Computed values

KHf4Nb2N9 (C2) was studied in r2SCAN, where its unit cell volume (32 atoms) equals 501.4 Å³. Within vdW-DF, SrAl2TiO6 (R32) is found to have a volume of the conventional unit cell (hexagonal axes) of 322.8 Å³, a number of formula units Z of 3 and a volume per atom of 10.76 Å³. Nd2Ir2O7 (Cmc21) was studied in r2SCAN, where its cell volume (Z = 4) equals 562.8 Å³. Within r2SCAN, ZrPdSn (F-43m) is found to have a unit-cell volume of 257.4 Å³, a number of atoms in the cell of 12 and a volume per atom of 21.45 Å³. Ta2V2C3 (R3m) was studied in PBEsol, where its cell volume (hexagonal axes) equals 229.2 Å³ and its number of atoms in the cell equals 21. Within PET-MAD-S 1.6+D3(BJ) (machine-learned potential), TiSnO4 (Cmmm) is found to have a cell volume V (Z = 2) of 134.2 Å³. Within PBE, ZrNb2C3 (P-3m1) is found to have a volume of the unit cell of 71.51 Å³ and a number of atoms in the cell of 6. Within PBE, tetragonal dysprosium oxychloride is found to have a unit cell volume (6 atoms) of 103.0 Å³. Within PBEsol+D3(BJ), Mg3ZnO4 (Pm-3m) is found to have a unit-cell volume of 73.71 Å³ and a number of formula units Z of 1. PbSb2O6-type CaSb2O6 (P-31m) was studied in PBE, where its volume of the unit cell equals 125.7 Å³ and its number of atoms in the cell equals 9. Li2AgF3 (P-3m1) was studied in HSE06, where its unit cell volume equals 61.09 Å³ and its number of atoms in the cell equals 6. Sr3Ag2Sn2P4 (P-3m1) was studied in HSE06, where its unit cell volume (11 atoms) equals 272.3 Å³. Y2AgGe6 (Amm2) was studied in r2SCAN, where its unit cell volume equals 367.5 Å³ and its number of atoms in the cell equals 18. Cu3SbSe4 (I-42m) was studied in PBEsol, where its unit cell volume equals 354.0 Å³, its number of formula units Z equals 2 and its volume per atom equals 22.13 Å³. Within PET-MAD-S 1.6 (machine-learned potential), CdSnSbBi (R3m) is found to have a unit cell volume (hexagonal axes) of 441.0 Å³ and a number of formula units Z of 3. TaWSi2 (R-3m) was studied in PET-OMAD-S (machine-learned potential) (remark: doubtful: it relaxed to a cell whose proportions differ from the given one's by over 8%), where its unit cell volume (hexagonal axes) equals 191.1 Å³, its number of atoms in the cell equals 12 and its volume per atom equals 15.93 Å³.